{"compound": "VCuRb2S4", "space_group": "Fddd, #70", "system": "using the r2SCAN-rVV10 relaxed structure", "method": "B3LYP", "computed minimum direct band gap [eV]": 2.96}
{"compound": "ScCo3Cs2F12", "space_group": "P-1, #2", "method": "hybrid DFT (HSE06)", "computed minimum direct band gap [eV]": 1.42}
{"compound": "BaYAgTeSe2", "space_group": "Cmcm", "method": "r2SCAN+rVV10", "computed minimum direct band gap [eV]": 1.42, "computed E_gap with SO coupling [eV]": 1.15}
{"compound": "MgCdO2", "space_group": "I-42d", "method": "hybrid DFT (HSE06)", "computed minimum direct band gap [eV]": 2.65, "computed E_gap with SO coupling [eV]": 2.65}
{"compound": "UCd3O6", "space_group": "R-3, #148", "method": "hybrid DFT (HSE06)", "computed minimum direct band gap [eV]": 3.64, "computed E_gap with SO coupling [eV]": 3.41, "computed lowest direct bandgap including spin-orbit interaction [eV]": 3.41}
{"compound": "CdAg2GeSe4", "space_group": "Pc, #7", "method": "hybrid DFT (HSE06)", "computed minimum direct band gap [eV]": 1.27, "calculated density [g/cm3]": 5.56, "formation energy ΔEcp relative to the most competing phases [meV/atom]": -17}
{"compound": "LaCrGeO5", "space_group": "Pbam", "method": "hybrid DFT (HSE06)", "computed minimum direct band gap [eV]": 4.24}
{"compound": "Ba2AgInO4", "space_group": "P4/mmm", "method": "hybrid DFT (HSE06)", "computed minimum direct band gap [eV]": 3.20, "computed E_gap with SO coupling [eV]": 2.48}
{"compound": "Yb2Si5N8", "space_group": "Cc, #9", "method": "DFT (r2SCAN)", "computed minimum direct band gap [eV]": 0.36, "computed E_gap with SO coupling [eV]": 0.09}
{"compound": "Fe3Se4S2", "space_group": "Pm, #6", "method": "hybrid DFT (HSE06)", "computed minimum direct band gap [eV]": 1.53, "computed E_gap with SO coupling [eV]": 1.52}
{"compound": "Mn3Sm2Sb4S12", "space_group": "C2/m, #12", "method": "B3LYP", "remark": "4f levels left out", "computed minimum direct band gap [eV]": 2.77, "lab value": "optical gap = 1.5 eV"}
{"compound": "C8H4O6U", "space_group": "C2/c, #15", "method": "r2SCAN+rVV10", "computed minimum direct band gap [eV]": 2.20, "computed E_gap with SO coupling [eV]": 2.03}
{"compound": "BiCaSrSbO6", "space_group": "P222, #16", "method": "hybrid DFT (HSE06)", "computed minimum direct band gap [eV]": 3.81, "computed E_gap with SO coupling [eV]": 2.79, "computed lowest direct bandgap including spin-orbit interaction [eV]": 3.31}
{"compound": "Nb2CuLiO6", "space_group": "R3, #146", "method": "DFT (r2SCAN)", "computed minimum direct band gap [eV]": 1.28}
{"compound": "tetragonal ruthenium sesquisilicide", "space_group": "P-4c2, #116", "method": "hybrid DFT (HSE06)", "computed minimum direct band gap [eV]": 0.87, "computed E_gap with SO coupling [eV]": 0.87, "lab value": "band gap = 0.44 eV (high-temperature, thermal gap)"}
{"compound": "GaKPH", "space_group": "P3m1, #156", "method": "hybrid DFT (HSE06)", "computed minimum direct band gap [eV]": 2.77, "computed E_gap with SO coupling [eV]": 2.74}
{"compound": "C8H14", "space_group": "P21/c, #14", "method": "r2SCAN+rVV10", "computed minimum direct band gap [eV]": 5.04}
{"compound": "InYTeS", "space_group": "R3m, #160", "method": "hybrid DFT (HSE06)", "computed minimum direct band gap [eV]": 2.35, "computed E_gap with SO coupling [eV]": 1.23, "computed lowest direct bandgap including spin-orbit interaction [eV]": 2.28}
{"compound": "Nb2K4S11", "space_group": "Pca21, #29", "method": "HSEsol", "computed minimum direct band gap [eV]": 2.25}
{"compound": "ScAgLa2Te5", "space_group": "Cmc21, #36", "method": "hybrid DFT (HSE06)", "computed minimum direct band gap [eV]": 0.67, "computed E_gap with SO coupling [eV]": 0.55, "computed lowest direct bandgap including spin-orbit interaction [eV]": 0.55}
{"compound": "NpK3Si2O8", "space_group": "C2/m, #12", "method": "DFT (r2SCAN)", "computed minimum direct band gap [eV]": 1.22, "computed E_gap with SO coupling [eV]": 1.02}
{"compound": "Ti4W6O25", "space_group": "Cmc21", "method": "r2SCAN+U", "computed minimum direct band gap [eV]": 0.99}
{"compound": "Zn2O5S", "space_group": "C2/m, #12", "method": "hybrid DFT (HSE06)", "computed minimum direct band gap [eV]": 5.45, "computed E_gap with SO coupling [eV]": 5.38}
{"compound": "FeRb2F5", "space_group": "P4/mmm, #123", "method": "r2SCAN+U", "computed minimum direct band gap [eV]": 3.54}